DFT results

DFT (PBEsol) run on HgPb4Se3Te2 in #160 (remark: without LO-TO splitting) finished: ω_max(Γ) = 138 cm-1
HSE06+SOC run on Zn0.1875Mg0.8125S/GaAs0.625P0.375 on GaAs0.625P0.375(110) finished: valence-band offset (Zn0.1875Mg0.8125S minus GaAs0.625P0.375) = -2.295 eV, computed energy gap of Zn0.1875Mg0.8125S = 4.230 eV, computed energy gap of GaAs0.625P0.375 = 1.818 eV
mBJ run on GaHg2AgTe4 in #121 finished: computed band gap E_g = 0.55 eV
r2SCAN shifted to the HSE06 gap run on Gd2Ge2O7 in P1 finished: absorption threshold for vertical transitions at α = 1 μm⁻¹ = 5.62 eV, computed absorption edge offset above E_g = 0.41 eV, absorption threshold for vertical transitions at α = 10 μm⁻¹ = 6.20 eV, α_dir(589 nm) = 0.00 per μm, theoretical maximum power conversion efficiency of a 0.5 μm thick solar cell from direct absorption = 0.0 %